HfAg5 (space group C2/m)
functional: r2SCAN
remark: metallic, and in good metals electrons carry most of the heat
K/μ: 3.69
longitudinal sound velocity: 3.71 km s⁻¹
transverse acoustic velocity: 1.65 km s⁻¹
average sound velocity: 1.87 km s⁻¹
θ_Debye: 212 K
lower limit of lattice thermal conductivity: 0.57 W/mK

Sr2SbAs2 (space group P4/mbm)
functional: r2SCAN+rVV10
remark: metallic, and in good metals electrons carry most of the heat
K/μ: 4.23
longitudinal sound velocity: 3.50 km s⁻¹
transverse acoustic velocity: 1.48 km s⁻¹
average sound velocity: 1.68 km s⁻¹
θ_Debye: 165 K
lower limit of lattice thermal conductivity: 0.39 W/mK

La6Zn5Si (space group Cmmm)
functional: r2SCAN
remark: metallic, and in good metals electrons carry most of the heat
K/μ: 1.94
longitudinal sound velocity: 3.74 km s⁻¹
transverse acoustic velocity: 2.07 km s⁻¹
average sound velocity: 2.30 km s⁻¹
θ_Debye: 230 K
lower limit of lattice thermal conductivity: 0.49 W/mK

PtPb3Bi (space group P42/mnm)
functional: r2SCAN+rVV10
remark: metallic, and in good metals electrons carry most of the heat
K/μ: 3.01
longitudinal sound velocity: 2.55 km s⁻¹
transverse acoustic velocity: 1.22 km s⁻¹
average sound velocity: 1.38 km s⁻¹
θ_Debye: 136 K
lower limit of lattice thermal conductivity: 0.31 W/mK

Y7Au2Se2 (space group Imm2)
functional: r2SCAN
remark: metallic, and in good metals electrons carry most of the heat
K/μ: 1.98
longitudinal sound velocity: 4.08 km s⁻¹
transverse acoustic velocity: 2.24 km s⁻¹
average sound velocity: 2.50 km s⁻¹
θ_Debye: 250 K
lower limit of lattice thermal conductivity: 0.54 W/mK

Mg2Ni3Ge (space group P63/mmc)
functional: r2SCAN
remark: metallic, and in good metals electrons carry most of the heat
K/μ: 1.77
longitudinal sound velocity: 6.13 km s⁻¹
transverse acoustic velocity: 3.48 km s⁻¹
average sound velocity: 3.87 km s⁻¹
θ_Debye: 485 K
lower limit of lattice thermal conductivity: 1.3 W/mK

SrCo2Ga9 (space group P6/mmm)
functional: r2SCAN
remark: metallic, and in good metals electrons carry most of the heat
K/μ: 1.62
longitudinal sound velocity: 4.86 km s⁻¹
transverse acoustic velocity: 2.83 km s⁻¹
average sound velocity: 3.14 km s⁻¹
θ_Debye: 363 K
lower limit of lattice thermal conductivity: 0.88 W/mK

Gd3(SeO3)4F (space group P6_3mc)
functional: r2SCAN
K/μ: 1.73
longitudinal sound velocity: 4.31 km s⁻¹
transverse acoustic velocity: 2.46 km s⁻¹
average sound velocity: 2.74 km s⁻¹
θ_Debye: 321 K
lower limit of lattice thermal conductivity: 0.80 W/mK

Cs6InAs3 (space group P2_1/m)
functional: r2SCAN+rVV10
K/μ: 1.79
longitudinal sound velocity: 2.51 km s⁻¹
transverse acoustic velocity: 1.42 km s⁻¹
average sound velocity: 1.58 km s⁻¹
θ_Debye: 139 K
lower limit of lattice thermal conductivity: 0.26 W/mK

CsAuTe (space group Pmma)
functional: r2SCAN+rVV10
K/μ: 2.29
longitudinal sound velocity: 2.02 km s⁻¹
transverse acoustic velocity: 1.06 km s⁻¹
average sound velocity: 1.19 km s⁻¹
θ_Debye: 104 K
lower limit of lattice thermal conductivity: 0.20 W/mK

ZnSnAsP (space group I2_12_12_1)
functional: r2SCAN
K/μ: 1.72
longitudinal sound velocity: 4.88 km s⁻¹
transverse acoustic velocity: 2.79 km s⁻¹
average sound velocity: 3.11 km s⁻¹
θ_Debye: 321 K
lower limit of lattice thermal conductivity: 0.70 W/mK

ordered CaAuIn0.5Ga1.5 (space group Cm)
functional: r2SCAN
remark: metallic, and in good metals electrons carry most of the heat
K/μ: 1.73
longitudinal sound velocity: 3.96 km s⁻¹
transverse acoustic velocity: 2.26 km s⁻¹
average sound velocity: 2.52 km s⁻¹
θ_Debye: 273 K
lower limit of lattice thermal conductivity: 0.63 W/mK

ThB12H12 (space group Cc)
functional: r2SCAN
K/μ: 1.65
longitudinal sound velocity: 3.14 km s⁻¹
transverse acoustic velocity: 1.82 km s⁻¹
average sound velocity: 2.02 km s⁻¹
θ_Debye: 280 K
lower limit of lattice thermal conductivity: 0.82 W/mK

LaMgPdCu (space group R3m)
functional: r2SCAN
remark: metallic, and in good metals electrons carry most of the heat
K/μ: 2.59
longitudinal sound velocity: 3.93 km s⁻¹
transverse acoustic velocity: 1.98 km s⁻¹
average sound velocity: 2.22 km s⁻¹
θ_Debye: 238 K
lower limit of lattice thermal conductivity: 0.57 W/mK

Sr4V4O11 (space group Pm)
functional: r2SCAN+U
K/μ: 1.81
longitudinal sound velocity: 6.96 km s⁻¹
transverse acoustic velocity: 3.93 km s⁻¹
average sound velocity: 4.37 km s⁻¹
θ_Debye: 561 K
lower limit of lattice thermal conductivity: 1.5 W/mK

Sr2GdCu2GaO7 (space group Ima2)
functional: r2SCAN
K/μ: 2.00
longitudinal sound velocity: 5.79 km s⁻¹
transverse acoustic velocity: 3.17 km s⁻¹
average sound velocity: 3.54 km s⁻¹
θ_Debye: 447 K
lower limit of lattice thermal conductivity: 1.2 W/mK

CuMgMn4O8 (space group P1)
functional: r2SCAN+U
K/μ: 2.94
longitudinal sound velocity: 6.90 km s⁻¹
transverse acoustic velocity: 3.34 km s⁻¹
average sound velocity: 3.75 km s⁻¹
θ_Debye: 505 K
lower limit of lattice thermal conductivity: 1.5 W/mK

PdAu15 (space group P-6m2)
functional: r2SCAN
remark: metallic, and in good metals electrons carry most of the heat
K/μ: 6.62
longitudinal sound velocity: 3.19 km s⁻¹
transverse acoustic velocity: 1.13 km s⁻¹
average sound velocity: 1.28 km s⁻¹
θ_Debye: 148 K
lower limit of lattice thermal conductivity: 0.45 W/mK

MoO3 (space group Cmcm)
functional: r2SCAN
K/μ: 2.07
longitudinal sound velocity: 6.35 km s⁻¹
transverse acoustic velocity: 3.45 km s⁻¹
average sound velocity: 3.85 km s⁻¹
θ_Debye: 472 K
lower limit of lattice thermal conductivity: 1.3 W/mK
observed: MoO3 (Pnma): Debye temperature = 340 K (calorimetric, specific heat)

ordered TiIrCuGa0.5Al0.5 (space group P-4m2)
functional: r2SCAN
remark: metallic, and in good metals electrons carry most of the heat
K/μ: 3.67
longitudinal sound velocity: 5.04 km s⁻¹
transverse acoustic velocity: 2.25 km s⁻¹
average sound velocity: 2.54 km s⁻¹
θ_Debye: 314 K
lower limit of lattice thermal conductivity: 0.92 W/mK

Hf2TaSe6 (space group C2/m)
functional: r2SCAN+rVV10
remark: metallic, and in good metals electrons carry most of the heat
K/μ: 1.78
longitudinal sound velocity: 2.92 km s⁻¹
transverse acoustic velocity: 1.65 km s⁻¹
average sound velocity: 1.84 km s⁻¹
θ_Debye: 188 K
lower limit of lattice thermal conductivity: 0.41 W/mK

Hf2CuAu (space group P4mm)
functional: r2SCAN
remark: metallic, and in good metals electrons carry most of the heat
K/μ: 2.38
longitudinal sound velocity: 3.97 km s⁻¹
transverse acoustic velocity: 2.06 km s⁻¹
average sound velocity: 2.31 km s⁻¹
θ_Debye: 262 K
lower limit of lattice thermal conductivity: 0.66 W/mK

Sr2Pt3AuSi4 (space group P-4m2)
functional: r2SCAN
remark: metallic, and in good metals electrons carry most of the heat
K/μ: 2.51
longitudinal sound velocity: 4.44 km s⁻¹
transverse acoustic velocity: 2.26 km s⁻¹
average sound velocity: 2.54 km s⁻¹
θ_Debye: 285 K
lower limit of lattice thermal conductivity: 0.71 W/mK

Mg2Pt3Ga (space group R-3m)
functional: r2SCAN
remark: metallic, and in good metals electrons carry most of the heat
K/μ: 2.26
longitudinal sound velocity: 4.57 km s⁻¹
transverse acoustic velocity: 2.41 km s⁻¹
average sound velocity: 2.70 km s⁻¹
θ_Debye: 315 K
lower limit of lattice thermal conductivity: 0.80 W/mK

Y4Ir2In5 (space group P2/m)
functional: r2SCAN
remark: metallic, and in good metals electrons carry most of the heat
K/μ: 2.14
longitudinal sound velocity: 3.75 km s⁻¹
transverse acoustic velocity: 2.01 km s⁻¹
average sound velocity: 2.24 km s⁻¹
θ_Debye: 231 K
lower limit of lattice thermal conductivity: 0.52 W/mK

Zr2NiIn5 (space group P42/mnm)
functional: r2SCAN
remark: metallic, and in good metals electrons carry most of the heat
K/μ: 1.81
longitudinal sound velocity: 4.47 km s⁻¹
transverse acoustic velocity: 2.52 km s⁻¹
average sound velocity: 2.81 km s⁻¹
θ_Debye: 301 K
lower limit of lattice thermal conductivity: 0.69 W/mK

Ti5TaRu6 (space group Immm)
functional: r2SCAN
remark: metallic, and in good metals electrons carry most of the heat
K/μ: 1.97
longitudinal sound velocity: 6.41 km s⁻¹
transverse acoustic velocity: 3.52 km s⁻¹
average sound velocity: 3.93 km s⁻¹
θ_Debye: 478 K
lower limit of lattice thermal conductivity: 1.3 W/mK

La14ZnIn (space group P4/mmm)
functional: r2SCAN
remark: metallic, and in good metals electrons carry most of the heat
K/μ: 1.50
longitudinal sound velocity: 2.84 km s⁻¹
transverse acoustic velocity: 1.69 km s⁻¹
average sound velocity: 1.87 km s⁻¹
θ_Debye: 171 K
lower limit of lattice thermal conductivity: 0.33 W/mK

TlBiCr2O8 (space group P-3)
functional: r2SCAN
K/μ: 1.26
longitudinal sound velocity: 2.41 km s⁻¹
transverse acoustic velocity: 1.49 km s⁻¹
average sound velocity: 1.65 km s⁻¹
θ_Debye: 190 K
lower limit of lattice thermal conductivity: 0.45 W/mK

Ni2PtCu (space group I4/mmm)
functional: r2SCAN
remark: metallic, and in good metals electrons carry most of the heat
K/μ: 2.66
longitudinal sound velocity: 4.97 km s⁻¹
transverse acoustic velocity: 2.49 km s⁻¹
average sound velocity: 2.79 km s⁻¹
θ_Debye: 362 K
lower limit of lattice thermal conductivity: 1.1 W/mK

ScTi2Mn9 (space group R-3m)
functional: r2SCAN
remark: metallic, and in good metals electrons carry most of the heat
K/μ: 0.92
longitudinal sound velocity: 5.35 km s⁻¹
transverse acoustic velocity: 3.56 km s⁻¹
average sound velocity: 3.90 km s⁻¹
θ_Debye: 470 K
lower limit of lattice thermal conductivity: 1.1 W/mK

V5Rh6Ge (space group Immm)
functional: r2SCAN
remark: metallic, and in good metals electrons carry most of the heat
K/μ: 2.01
longitudinal sound velocity: 6.25 km s⁻¹
transverse acoustic velocity: 3.42 km s⁻¹
average sound velocity: 3.81 km s⁻¹
θ_Debye: 476 K
lower limit of lattice thermal conductivity: 1.3 W/mK